First-principles data

Within DFT (r2SCAN), Y3C (Immm) is found to have a unit cell volume (8 atoms) of 207.0 Å³.